CuMg2O3 (No. 12), 600 K by r²SCAN -> lattice thermal conductivity 7.7 W/(m K), isotopically pure lattice thermal conductivity 7.8 W/(m K), lattice thermal conductivity in 100 nm grains 5.2 W/(m K), lattice thermal diffusivity 1.9 mm²/s, isochoric heat capacity 4.10 MJ/(m³ K), heat capacity weighted anharmonic linewidth percent of frequency 4.3
chlorosodalite (Na4Al3Si3O12Cl), 600 K by r²SCAN -> lattice thermal conductivity 2.7 W/(m K), isotopically pure lattice thermal conductivity 2.7 W/(m K), lattice thermal conductivity in 100 nm grains 2.1 W/(m K), lattice thermal diffusivity 1.1 mm²/s, isochoric heat capacity 2.41 MJ/(m³ K), heat capacity weighted anharmonic linewidth percent of frequency 5.2
MnGeO3 ilmenite, 600 K by r2SCAN+U -> lattice thermal conductivity (a) 5.7 W/(m K), lattice thermal conductivity (b) 5.7 W/(m K), lattice thermal conductivity (c) 4.0 W/(m K)
MgHfWO6 (P42nm), at 600 K by r²SCAN -> lattice thermal conductivity (a) 3.2 W/(m K), lattice thermal conductivity (b) 3.2 W/(m K), lattice thermal conductivity (c) 2.9 W/(m K)
Ag4TiTe4 (No. 121), 300 K by r2SCAN+rVV10 -> lattice thermal conductivity (a) 0.70 W/(m K), lattice thermal conductivity (b) 0.70 W/(m K), lattice thermal conductivity (c) 0.46 W/(m K)
beta-NaAlO2, 600 K by r²SCAN -> lattice thermal conductivity 4.6 W/(m K), isotopically pure lattice thermal conductivity 4.6 W/(m K), lattice thermal conductivity in 100 nm grains 3.6 W/(m K), lattice thermal diffusivity 1.5 mm²/s, isochoric heat capacity 3.05 MJ/(m³ K), heat capacity weighted anharmonic linewidth percent of frequency 3.9
Sr2(CN2)F2 (No. 164), 600 K by r²SCAN -> lattice thermal conductivity (a) 2.3 W/(m K), lattice thermal conductivity (b) 2.3 W/(m K), lattice thermal conductivity (c) 1.6 W/(m K)
Sm(SO4)(OH) (P21/c), at 300 K by r²SCAN -> lattice thermal conductivity 2.4 W/(m K), isotopically pure lattice thermal conductivity 2.4 W/(m K), lattice thermal conductivity in 100 nm grains 2.0 W/(m K), lattice thermal diffusivity 1.0 mm²/s, isochoric heat capacity 2.33 MJ/(m³ K)
Ga4Cr2O9 (No. 165), 300 K by r2SCAN+U -> lattice thermal conductivity (a) 14 W/(m K), lattice thermal conductivity (b) 14 W/(m K), lattice thermal conductivity (c) 15 W/(m K)
6H-CdI2 (No. 164), 300 K by r2SCAN+rVV10 -> lattice thermal conductivity 0.97 W/(m K), isotopically pure lattice thermal conductivity 0.97 W/(m K), lattice thermal conductivity in 100 nm grains 0.81 W/(m K), lattice thermal diffusivity 0.85 mm²/s, isochoric heat capacity 1.14 MJ/(m³ K), heat capacity weighted anharmonic linewidth percent of frequency 6.4
V3Se4 (No. 12), 600 K by r²SCAN -> lattice thermal conductivity (a) 3.2 W/(m K), lattice thermal conductivity (b) 4.1 W/(m K), lattice thermal conductivity (c) 3.2 W/(m K)
ZnV3O7 (No. 2), 300 K by r2SCAN+U -> lattice thermal conductivity (a) 2.2 W/(m K), lattice thermal conductivity (b) 2.0 W/(m K), lattice thermal conductivity (c) 2.1 W/(m K)
CoFeO(PO4) (No. 62), 300 K by r2SCAN+U -> lattice thermal conductivity (a) 2.7 W/(m K), lattice thermal conductivity (b) 5.0 W/(m K), lattice thermal conductivity (c) 3.0 W/(m K)
Al2SeO6 (No. 58), 300 K by r²SCAN -> lattice thermal conductivity (a) 23 W/(m K), lattice thermal conductivity (b) 30 W/(m K), lattice thermal conductivity (c) 28 W/(m K)
GdAl3(BO3)4 (No. 155), 300 K by r²SCAN -> lattice thermal conductivity (a) 10 W/(m K), lattice thermal conductivity (b) 10 W/(m K), lattice thermal conductivity (c) 10 W/(m K)
Ba5CrN5 (No. 12), 600 K by r2SCAN+rVV10 -> lattice thermal conductivity 1.4 W/(m K), isotopically pure lattice thermal conductivity 1.4 W/(m K), lattice thermal conductivity in 100 nm grains 1.1 W/(m K), lattice thermal diffusivity 0.89 mm²/s, isochoric heat capacity 1.61 MJ/(m³ K), heat capacity weighted anharmonic linewidth percent of frequency 5.8
Ca2FeN2 (No. 12), 300 K by r²SCAN -> lattice thermal conductivity (a) 9.7 W/(m K), lattice thermal conductivity (b) 10 W/(m K), lattice thermal conductivity (c) 7.8 W/(m K)
AgB3O5 (No. 33), 300 K by r²SCAN -> lattice thermal conductivity (a) 2.1 W/(m K), lattice thermal conductivity (b) 2.0 W/(m K), lattice thermal conductivity (c) 2.6 W/(m K)
MgB2C2 (Pnnm), at 300 K by r²SCAN -> lattice thermal conductivity (a) 53 W/(m K), lattice thermal conductivity (b) 12 W/(m K), lattice thermal conductivity (c) 82 W/(m K)
Zr5Te4 (No. 87), 600 K by r²SCAN (remark: metallic, and in good metals electrons carry most of the heat; by r2SCAN, their part is 8.9 W/(m K) at 300 K; the lattice part leaves out scattering by electrons, so may be too high) -> lattice thermal conductivity 2.5 W/(m K), isotopically pure lattice thermal conductivity 2.5 W/(m K), lattice thermal conductivity in 100 nm grains 1.9 W/(m K), lattice thermal diffusivity 1.5 mm²/s, isochoric heat capacity 1.61 MJ/(m³ K), heat capacity weighted anharmonic linewidth percent of frequency 1.5
YPaS4 (No. 12), 300 K by r2SCAN+rVV10 -> lattice thermal conductivity 8.2 W/(m K), isotopically pure lattice thermal conductivity 8.3 W/(m K), lattice thermal conductivity in 100 nm grains 4.5 W/(m K), lattice thermal diffusivity 5.8 mm²/s, isochoric heat capacity 1.41 MJ/(m³ K), heat capacity weighted anharmonic linewidth percent of frequency 1.2
K2NaBP2 (No. 12), 300 K by r2SCAN+rVV10 -> lattice thermal conductivity 1.0 W/(m K), isotopically pure lattice thermal conductivity 1.0 W/(m K), lattice thermal conductivity in 100 nm grains 0.91 W/(m K), lattice thermal diffusivity 0.76 mm²/s, isochoric heat capacity 1.37 MJ/(m³ K)
Ba4Te3S (Pmmm), at 300 K by r2SCAN+rVV10 -> lattice thermal conductivity (a) 1.9 W/(m K), lattice thermal conductivity (b) 2.3 W/(m K), lattice thermal conductivity (c) 1.9 W/(m K)
ScSeS (No. 2), 300 K by r²SCAN -> lattice thermal conductivity 2.7 W/(m K), isotopically pure lattice thermal conductivity 2.8 W/(m K), lattice thermal conductivity in 100 nm grains 2.1 W/(m K), lattice thermal diffusivity 1.5 mm²/s, isochoric heat capacity 1.78 MJ/(m³ K), heat capacity weighted anharmonic linewidth percent of frequency 2.7